Computed values

According to PBE+D3(BJ), a 2D slab of 1T-hafnium(IV) sulfide in P-3m1 (4-layer stack) has an energy of cleavage of 0.43 J/m². According to r2SCAN+D3(BJ), a 2D slab of trigonal Hf3Se5S in P31m (1-layer slab) has an energy of cleavage of 0.33 J/m². According to PBE+D3(BJ), a 2D slab of monoclinic WSSe in Pm (1-layer slab) has an energy of cleavage of 0.60 J/m². At the DFT (LDA) level, a 2D slab of trigonal GeSSe in P3m1 (1-layer slab) shows an energy of cleavage of 0.21 J/m². According to rev-vdW-DF2, a 2D slab of trigonal ScGe2SbSe5 in P3m1 (1-layer slab) has an energy of cleavage of 0.38 J/m². According to PBE+D3(BJ), a sheet of HfO2 in P-3m1 (2 layers) has an energy of cleavage of 0.35 J/m². At the PBE+D3(BJ) level, a 2D slab of triclinic vanadium(V) oxide arsenate (VAsO5) in P-1 (1-layer slab) shows an energy of cleavage of 0.16 J/m². According to PBE+D3(BJ), a 2D slab of monoclinic zirconium triselenide (ZrSe3) in P2_1/m (2-layer stack) has an energy of cleavage of 0.45 J/m². According to rev-vdW-DF2, a sheet of SnGeSSe in Pmc21 (2 layers) has an energy of cleavage of 0.54 J/m². According to PET-OMat-S+D3(BJ) (machine-learned potential), a 2D slab of 2H β-gallium monoselenide (2-layer stack) has an energy of cleavage of 0.30 J/m². At the SevenNet-l3i5+D3(BJ) (machine-learned potential) level, a 2D slab of monoclinic ordered InTe0.25Se0.25S0.5 in Cm (1-layer slab) shows an energy of cleavage of 0.24 J/m². According to PBE+D3(BJ), a 2D slab of monoclinic Ta2PdS6 in C2/m (2-layer stack) has an energy of cleavage of 0.55 J/m². According to PBE+D3(BJ), a sheet of WMoS2Se2 in Cm (5 layers) has an energy of cleavage of 0.59 J/m². According to r2SCAN+rVV10, a 2D slab of CdI2-type hafnium(IV) selenide (2-layer stack) has an energy of cleavage of 0.31 J/m². At the PBE+D3(BJ) level, a 2D slab of monoclinic MoReS4 in C2/m (2-layer stack) shows an energy of cleavage of 0.59 J/m². According to DFT (LDA), a 2D slab of rhombohedral ordered In0.5Ga0.5S0.5Se0.5 in R3m (1-layer slab) has an energy of cleavage of 0.16 J/m². At the MACE-MPA-0+D3(BJ) (machine-learned potential) level, a sheet of ZrSSe in P3m1 (5 layers) shows an energy of cleavage of 0.45 J/m². At the rev-vdW-DF2 level, a 2D slab of hexagonal tungsten(IV) sulfide (WS2) in P6_3/mmc (1-layer slab) shows an energy of cleavage of 0.39 J/m². According to PBE+D3(BJ), a 2D slab of tetragonal CuSnO2 in P4mm (2-layer stack) has an energy of cleavage of 0.39 J/m². At the PBE+D3(BJ) level, a 2D slab of monoclinic silicon(IV) sulfide (SiS2) in P2_1/c (2-layer stack) shows an energy of cleavage of 0.26 J/m². At the PET-OMat-S+D3(BJ) (machine-learned potential) level, a 2D slab of rhombohedral Bi2Te2Se in R-3m (2-layer stack) shows an energy of cleavage of 0.42 J/m². At the PBE+D3(BJ) level, a 2D slab of orthorhombic ordered W0.5Mo0.5Se2 in Pmma (1-layer slab) shows an energy of cleavage of 0.56 J/m². At the DFT (LDA) level, a 2D slab of trigonal MoSeTe in P3m1 (2-layer stack) shows an energy of cleavage of 0.26 J/m². At the r2SCAN+rVV10 level, a 2D slab of rhombohedral Bi2SSe2 in R-3m (1-layer slab) shows an energy of cleavage of 0.29 J/m².